Simulation summary

| Crystal | Space group | System | Method | Remark | Result |
|---|---|---|---|---|---|
| CaMo3(BO3)4 | C2 | - | r²SCAN+U | - | maximum phonon frequency 1432 1/cm; highest Γ-point LO phonon wavenumber 1432 1/cm; mean phonon frequency 526 1/cm; Debye temperature from the first moment of the phonon density of states 1009 K; max. phononic bandgap width 189 1/cm; zero-point vibrational energy 97.8 meV per atom |
| Ir3YSi2 | Imma, no. 74 | - | r²SCAN | - | EFG V_zz (Y) 3.25 ×10²¹ V/m²; η of the EFG at Y 0.89; EFG V_zz (Si) -3.24 ×10²¹ V/m²; η of the EFG at Si 0.71 |
| LiP5 | Pna2_1, no. 33 | holes | r²SCAN + spin-orbit coupling | - | thermoelectric power at 300 K and a carrier density of 1e+18 cm⁻³ 561 μV/K; thermoelectric power at 300 K and a carrier density of 1e+19 cm⁻³ 364 μV/K; thermoelectric power at 300 K and a carrier density of 1e+20 cm⁻³ 177 μV/K; thermoelectric power at 300 K and a carrier density of 1e+21 cm⁻³ 50 μV/K |
| In2Rh3Mg | P4/mmm, no. 123 | - | r²SCAN | - | partial DOS of Rh 4d states at E_F per eV and Rh atom 0.33; partial DOS of In 5s states at E_F per eV and In atom 0.014; partial DOS of In 5p states at E_F per eV and In atom 0.10 |
| GaNi2Se2S | Cc, no. 9 | - | r²SCAN | - | Ni root mean square displacement (1D RMSD) at 298 K 0.109 Å; Ga root mean square displacement (1D RMSD) at 298 K 0.101 Å; Se root mean square displacement (1D RMSD) at 298 K 0.095 Å; S root mean square displacement (1D RMSD) at 298 K 0.100 Å |
| ilmenite-type NbLiO3 | - | Mn-on-Li substitution | r²SCAN with HSE06 band edges | further charges may be stable | unpaired-spin count for q = +5 1; unpaired-spin count for q = +4 2; unpaired-spin count for q = +3 3; unpaired-spin count for q = +2 4; unpaired-spin count for q = +1 5 |
| (010) PtYbGe surface | Pnma, no. 62 | thickness t = 6.5 Å | MACE-MPA-0 (machine-learned potential) | - | γ_surf 1.0 J m-2 |
| rhombohedral SbI3 | R-3 | Te on Sb's site | r²SCAN+rVV10 with HSE06 band edges | - | photoluminescence linewidth at 300 K for recombination of a valence-band hole with the defect in charge state -1 0.35 eV |
| Ga2RuCo | P4/mmm, no. 123 | - | r²SCAN | - | abs. cross section per particle volume (small sphere in water, 400–700 nm) 19 μm²/μm³; abs. cross section per particle volume (small sphere in water, 700–1350 nm) 6.2 μm²/μm³ |
| Y2ZnS4 | Fd-3m | - | r²SCAN | - | average Y Bader charge 2.03 e; average Zn Bader charge 1.04 e; average S Bader charge -1.27 e |
| Al | P4_132, no. 213 | - | r²SCAN | - | reflectance at 450 nm 93 %; reflectance at 550 nm 93 %; reflectance at 633 nm 93 %; reflectance at 650 nm 93 % |
| BaCaPt8B2 | P6/mmm | - | r²SCAN | - | EFG V_zz (Ba) 13.3 ×10²¹ V/m²; η of the EFG at Ba 0.00; magnitude of e²qQ/h at the Ba site 75.9 MHz; position of the highest-frequency peak in the barium NQR spectrum 38.0 MHz; EFG V_zz (Ca) 2.62 ×10²¹ V/m²; η of the EFG at Ca 0.00 |
| R-Nb2O5 | C2/m | - | r²SCAN shifted to the HSE06 gap | - | photon energy at which the direct absorption coefficient reaches 1 μm⁻¹ 4.62 eV; calculated absorption onset energy minus bandgap 0.89 eV; photon energy at which the direct absorption coefficient reaches 10 μm⁻¹ 5.08 eV; direct absorption coefficient at 589 nm 0.00 per μm; ideal solar conversion efficiency of a 0.5 micron thick PV cell without phonon-assisted absorption 0.0 % |
| C16H18N4O4 | P-1, no. 2 | - | r²SCAN+rVV10 | - | nitrogen 2p occupation number per atom 3.3; centre of gravity of the occupied N 2p states with respect to the top of the valence band -4.06 eV |
| AuLaSrTe3 | P2_1/m, no. 11 | - | r²SCAN+rVV10 | - | calculated smallest direct band-gap energy E_g,dir 0.70 eV; calculated fundamental gap including spin–orbit effects 0.59 eV |
| Al2AgMg | Cmcm, no. 63 | - | r²SCAN | - | ε′(633 nm) -6.3; ε″(633 nm) 32 |